Computed values

According to PBE+D3(BJ), β-tin in No. 141 has a cell volume of 111.0 Å³ and a number of atoms in the cell of 4.

According to optB88-vdW, B2 RuZr has a cell volume of 34.84 Å³ and a number of formula units Z of 1.

According to r²SCAN+rVV10, Br4I2K2Pd in No. 12 has a cell volume (Z = 2) of 571.9 Å³.

According to r²SCAN, AsB2V5 in No. 140 has a cell volume of 358.7 Å³ and a number of formula units Z of 4.

According to GGA-PBEsol, PdTi2Zn in No. 123 has a cell volume of 60.45 Å³, a number of atoms in the cell of 4 and a volume per atom of 15.11 Å³.

At the B3LYP level, Pb3CdSnTe5 in R3m (remark: doubtful: it relaxed to a cell whose proportions differ from the given one's by over 8%) shows a cell volume (hexagonal axes, 30 atoms) of 1138 Å³.

According to GGA-PBEsol, La2NO3Pt2 in No. 69 has a cell volume (32 atoms) of 454.0 Å³.

According to GGA-PBE, As2In3Sb in No. 8 has a cell volume of 381.8 Å³ and a number of formula units Z of 2.

At the r²SCAN level, Al4BaO7 in No. 15 shows a cell volume (48 atoms) of 663.4 Å³ and a volume per atom of 13.82 Å³.

At the GGA-PBEsol level, CeN in Fm-3m shows a cell volume of 124.1 Å³ and a number of formula units Z of 4.

At the TM level, CaPt3Si6Sr2 in No. 12 shows a cell volume of 472.0 Å³ and a number of atoms in the cell of 24.

According to r²SCAN, HfPtRh in No. 194 has a cell volume of 97.62 Å³ and a number of formula units Z of 2.